Simulation summary

Formula & Symmetry & Theory & Remark & net magnetic moment per f.u. [Bohr magnetons] \\
\hline
SiTeZr & P4/nmm & r²SCAN+rVV10 & - & 0.00 \\
AlCrMgO₄ & Imma & HSE06 & other calculations of this phase find no net moment & 3.00 \\
LuScO3 & R-3 & r²SCAN & - & 0.00 \\
Co₂NbSn & Fm3̄m & r²SCAN & - & 2.99 \\
AgBiSbAs5P8 & Pnma & LDA & - & 0.00 \\
Ir3Co & Imm2 & HSE12s & - & 2.95 \\
Co(OH)2 & C2/m & r²SCAN+U & - & 0.00 \\
Au₄Cd₂Eu & I4/mmm & r²SCAN & - & 7.05 \\